Computed values

Calculations on Li1 O1 Pt2 Ti3 (space group Fd-3m) with DFT-r2SCAN yield a net transport spin polarization along the majority-spin direction of 0.00 %, a minimum directional plasma frequency of 2.12 eV, a largest principal plasma frequency of 2.12 eV, a ρλ product of 20.3 10⁻¹⁶ Ω m², a best-axis resistivity scaling figure of merit ρ0 × λ of 20.3 10⁻¹⁶ Ω m² and a ρλ along the worst axis of 20.3 10⁻¹⁶ Ω m².